r²SCAN predicts that Sn₄Ge₂₅ (#82) has a formation energy of 0.1 eV per atom.
r²SCAN gives glassy In–Ga–Al–Sn–O (21.1 at.% In, 7.4 at.% Ga, 5.5 at.% Al, 5.1 at.% Sn and 61 at.% O) (remark: a learned potential made the glass) a static dielectric constant of 13.759.
r²SCAN predicts that SrAgSn₂ (#63) (remark: elastically unstable) has an elastic constant (C11) of 82.6 GPa, an elastic constant (C12) of 27.1 GPa, an elastic constant (C13) of 44.5 GPa, an elastic constant (C22) of 76.6 GPa, an elastic constant (C23) of 16.4 GPa and an elastic constant (C33) of 82.8 GPa.
r2SCAN+rVV10 with HSE06 band edges gives hexagonal InN(10-10) with a hcp Tl(10-10) overlayer (remark: this method failed a lab check: a barrier's change between two metals on one substrate) an electron barrier of -0.50 eV and a hole barrier of 1.18 eV.